First-principles data

CoCuAl (space group I4mm); DFT-PBEsol; unit cell volume (6 atoms): 69.10 Å³; volume per atom: 11.52 Å³
Cs2Mg24Te25 (space group I-4m2); r²SCAN+rVV10; unit cell volume: 3468 Å³; number of atoms in the cell: 102
PtCd₂In (space group P4/mmm); DFT (r2SCAN); unit cell volume: 76.11 Å³; number of formula units Z: 1
periclase (MgO); r²SCAN+U; unit cell volume (8 atoms): 74.32 Å³
YSc₃In₂N₆ (space group P2/m); DFT-PBEsol; unit cell volume (12 atoms): 145.9 Å³
La2PtAl3 (space group R-3m); DFT (r2SCAN); unit cell volume (hexagonal axes, 18 atoms): 380.9 Å³
Y2Zn2In (space group P4/mbm); PET-OMat-S (machine-learned potential); unit cell volume: 229.8 Å³; number of atoms in the cell: 10
In₃Al₃N₄As₂ (space group P3m1); DFT-PBEsol; unit cell volume (12 atoms): 196.9 Å³; volume per atom: 16.41 Å³
In₃Al₃P₅As (space group P1); DFT-PBE; unit cell volume: 286.4 Å³; number of atoms in the cell: 12
HfZr₂TaN₄ (space group P3m1); DFT-PBE; unit cell volume (16 atoms): 186.1 Å³
Ti₂NbCN₂ (space group Amm2); DFT (r2SCAN); unit cell volume (Z = 4): 243.6 Å³
B2 CoAl; DFT-PBEsol; unit cell volume (2 atoms): 22.49 Å³